DFT results

DFT (r2SCAN) predicts that La4IrSeS2 (P2/m) (-1.2% uniaxial strain parallel to [001]) has a maximum distance from La to its first-shell neighbors of 3.096 angstrom and a strain averaged over the two transverse directions of 0.353 %.